[PET-OMAD-S (machine-learned potential)] Na5Li3Te4 (P-43m): Hill-averaged shear modulus GH = 9.33 GPa, E_VRH = 24.45 GPa, Γ-point frequency of the computational cell's topmost phonon branch = 270.1 1/cm, mixing energy relative to Li2Te and Na2Te in the Fm-3m structure = 38.59 meV atom⁻¹, Poisson's ratio from the Hill-averaged bulk and shear moduli = 0.310, aggregate compressional wave velocity VP = 3.289 km s⁻¹
[VASP (PBE+U)] C impurity in 400-nm-thick Ga19In17N36 with a doping concentration of 1 × 10¹⁷ cm⁻³: energy of the defect level above the VB edge = 0.7989 eV, Voc = 1.29 V, solar-to-electric conversion efficiency = 11.1 %
[SevenNet-l3i5 (machine-learned potential)] D022 TiAl3, (001) in-plane biaxial strain of +0.75% (remark: without LO-TO splitting): top zone-centre optical mode = 311 1/cm
[r2SCAN+rVV10] Cu2MnS2 (P-3m1): net magnetic moment μ = 0.0 μB per atom